Crystal & Space group & System & Theory & Mean Si 2p3/2 binding energy with a core hole [eV] & Range of the Si 2p3/2 binding energies over the sites [eV] \\
\hline
AlSi2C2N & P63mc & element: Si & r2SCAN, with a core hole & 99.24 & 0.60 \\